GaInPAs in Pmm2 (at 0.5 GPa) was studied in HSE06 hybrid DFT, where its longest P bond length in the first coordination shell equals 2.539 Å and its relative volume change equals -0.568 %. AgCu2PS4 in #31 (-0.8% biaxial strain in the (001) plane) was studied in r2SCAN meta-GGA, where its longest P bond length in the first coordination shell equals 2.075 Å and its strain along the (001) plane normal equals 0.589 %.